r2SCAN+U run on Li4FeO4 (P-1) finished: electron density of states mass = 3.5 m_e, effective density of conduction states at 300 K = 1.7e+20 per cm³, distance to the next conduction band of its spin = 0.14 eV, hole mass = 4.2 m_e, hole density of states mass = 5.6 m_e, effective density of valence states at 300 K = 3.3e+20 per cm³
r2SCAN+rVV10 run on rhombohedral Rb3Au3Bi2 (R-3m) finished: field gradient Vzz (Bi) = 13.0 ×10²¹ V/m², field gradient's asymmetry (Bi) = 0.00, quadrupole coupling size (Bi) = 133 MHz, highest NQR line (Bi) = 22.2 MHz
r2SCAN+rVV10 run on tetragonal silicon ditelluride (I-42d), (001) surface, a half-occupied layer of Te termination above Si, from the bulk band edges finished: surface ionization energy = 5.8 eV
r2SCAN+rVV10 with HSE06 band edges run on orthorhombic Ni2Si(001)/trigonal SnSe2(0001) Schottky contact (remark: this method failed a lab check: a barrier's change between two metals on one substrate) finished: electron barrier = 0.298 eV, hole barrier = 0.971 eV
r2SCAN+rVV10 run on As2Te3O11 (P-1) finished: electron mass within layers = 0.82 m_e, electron density of states mass = 1.8 m_e, effective density of conduction states at 300 K = 6.1e+19 per cm³, distance to the next conduction band = 0.06 eV, hole mass = 2.4 m_e, hole mass within layers = 2.0 m_e
LDA run on tetragonal Pb3Zn2S5 (I4/mmm) (remark: doubtful: the gap is so narrow that the bands may be inverted) finished: mean electron effective mass = 0.22 m_e
r²SCAN run on amorphous In0.2As0.08Te0.72 (remark: a learned potential made the glass) finished: static dielectric constant = 28.187
SG4 run on Ti3B4 (Immm) finished: formation energy = -1.0 eV/atom
r²SCAN run on trigonal Hf3V8W (P3m1) finished: bulk modulus = 174 GPa
r2SCAN with HSE06 band edges run on M'-lutetium tantalate, manganese atom occupying a tantalum lattice site (remark: further charges may be stable) finished: unpaired electrons (charge +1) = 1, unpaired electrons (charge 0) = 2, unpaired electrons (charge -1) = 3, unpaired electrons (charge -2) = 4, unpaired electrons (charge -3) = 5
r²SCAN run on monoclinic Sr3Au2In4 (C2/m) finished: mean Bader charge (Sr) = 1.38 e, mean Bader charge (Au) = -1.24 e, mean Bader charge (In) = -0.41 e
r2SCAN+rVV10 with HSE06 band edges run on Ag2Al2Te3S (C2), S on Al's site, in the growth that favours it most (remark: further charges may be stable) finished: formation energy with Fermi level in mid gap = 2.10 eV
r²SCAN run on monoclinic Ba2Al2Ge3 (C2/m) finished: interband ε2 (0.5 eV) = 10, interband ε2 (0.75 eV) = 9.5, interband ε2 (1 eV) = 9.7, interband ε2 (1.25 eV) = 9.4, interband ε2 (1.5 eV) = 11, interband ε2 (2 eV) = 14
r2SCAN+SOC run on orthorhombic BiCuSe2 (Pnma), mobile electrons (remark: The undoped crystal's own electrons and holes change the coefficient by 10 μV/K or more up to 10¹⁹ per cm³ at 600 K and up to 10²⁰ at 900 K, and the second set's often at heavier doping and lower temperature too. Those values hang on the gap, and on giving electrons and holes the same relaxation time. r2SCAN usually makes a gap too narrow) finished: Seebeck coefficient at 900 K (doping 1e+18 per cm³) = -141 μV/K, Seebeck coefficient at 900 K (doping 1e+19 per cm³) = -170 μV/K, Seebeck coefficient at 900 K (doping 1e+20 per cm³) = -283 μV/K, Seebeck coefficient at 900 K (doping 1e+21 per cm³) = -158 μV/K
r2SCAN+rVV10 with HSE06 band edges run on orthorhombic germanium(II) oxide (Pca21), interstitial oxygen, at the chemical potential limit most favorable to the defect (remark: further charges may be stable) finished: formation energy with Fermi level at valence band top (charge 0) = 1.32 eV, formation energy with Fermi level at valence band top (charge -2) = 3.99 eV
PBEsol+DMFT run on La3Ni2O6 (I4/mmm) finished: largest lasting moment of a d shell in the paramagnet = 1.353 μB, largest instantaneous moment of a d shell = 1.591 μB